Computed values

With DFT-r2SCAN, we obtain for Cs2EuV4O12 (P4/mmm) a magnetisation of 0.24 T and a spin polarisation at Fermi level of 98 %.